r2SCAN+rVV10 run on BaAg₂SiTe₂S₂ (C2, monoclinic) finished: density = 5.41 g/cm³
PBE0 run on InGaZnO₄ (indium gallium zinc oxide) (P2/m, monoclinic), Li_Zn–Fᵢ, compositionally ordered alloy (remark: Li_Zn–F_i(+2) can rearrange into a lower defect; Li_Zn–F_i can rearrange into a lower defect) finished: (2+/+) level relative to the valence band maximum = 0.46 eV
hybrid DFT (HSE06) run on BaZr(BO₃)₂ (R3̄, rhombohedral) finished: theoretical band gap = 6.06 eV
DFT (r2SCAN) run on Y₄RhSnGe₄ (yttrium rhodium tin germanide) (C2/m, monoclinic) finished: theoretical SOC-corrected band gap = 0.00 eV
r2SCAN shifted to the HSE06 gap run on Ag₄AlF₇ (silver aluminum fluoride) (C2/m, monoclinic) finished: n(0) = 1.68, high-frequency dielectric constant = 2.83, refractive index n (λ = 589 nm) = 1.72, long-wavelength birefringence = 0.057, birefringence at 589 nm = 0.063, optical absorption edge at 1 μm⁻¹ (direct transitions only) = 3.05 eV
r2SCAN+rVV10 shifted to the HSE06 gap run on Cs₂PtICl₃ (Amm2, orthorhombic) finished: optical absorption edge at 1 μm⁻¹ (direct transitions only) = 3.89 eV, theoretical absorption onset energy minus bandgap = 0.95 eV, optical absorption edge at 10 μm⁻¹ (direct transitions only) = 4.88 eV, absorption coefficient at 589 nm from direct transitions = 0.00 per μm, photovoltaic efficiency limit of a 0.5 μm film from direct optical transitions = 0.7 %
PET-OMat-S (machine-learned potential) run on TiNbRu₃Ga intermetallic (Amm2, orthorhombic) finished: lowest zone-center optical phonon frequency (negative if imaginary) = 120.3 cm⁻¹
r2SCAN+rVV10 with HSE06 band edges run on CuInTe₂ (copper indium telluride) (I4̄2d, tetragonal), point defect Te_In finished: full width at half maximum of the emission band at 300 K for hole capture at charge -1 = 0.27 eV